Formula	Symmetry	System	Theory	Remark	Result
potassium tetrabromopalladate	P4/mmm	(001) surface	r²SCAN+rVV10	-	specific surface energy 0.31 J m⁻²
VAu2	Cmcm	+3.6% biaxial strain in the (010) plane	PBEsol+DMFT	-	calculated band-gap energy 0.00 eV
beta-W-type Nb3In	-	-	SevenNet-0 (machine-learned potential)	-	formation energy from the elements 0.04 eV/atom
Ag4AuGa3	I4/mmm	-	r²SCAN	-	closest Ag–Ag contact distance 2.84 Å; shortest Au–Ga bond length 2.84 Å; closest Ga–Ga contact distance 2.84 Å
SrCu3P2	C2/m	-	r²SCAN	-	elastic stiffness constant C11 144 GPa; elastic stiffness constant C12 50.6 GPa; elastic stiffness constant C22 168 GPa; elastic stiffness constant C23 43.2 GPa
ThCu2Si2	I4/mmm	-	r²SCAN with spin–orbit coupling	The undoped crystal's own electrons and holes change the coefficient by 10 μV/K or more up to 10²¹ per cm³ at 300 K, up to 10²¹ at 600 K and up to 10²¹ at 900 K, and the second set's often at heavier doping and lower temperature too. Those values, of which some even have their sign reversed, hang on the overlap, and on giving electrons and holes the same relaxation time. r2SCAN can close a real gap	undoped electrical conductivity over relaxation time at 300 K 260 ×10¹⁸ per Ω m s; undoped electrical conductivity over relaxation time at 600 K 270 ×10¹⁸ per Ω m s; undoped electrical conductivity over relaxation time at 900 K 270 ×10¹⁸ per Ω m s
MgAgGaTe3	Cm	-	evGW0@PBEsol	-	calculated minimum direct band gap 1.121 eV
V6SnSb	Pm-3	119Sn Mössbauer spectrum	r²SCAN	-	Sn isomer shift δ (vs. CaSnO3 or SnO2) 1.41 mm/s; quadrupole splitting ΔEQ of Sn 0.00 mm/s